Calculated properties

Within DFT (r2SCAN), KBC in P-6m2 is found to have a K0 of 127 GPa.
RbBe2P3O10 in C2/c, #15 was studied in DFT (r2SCAN), where its K0 equals 44 GPa.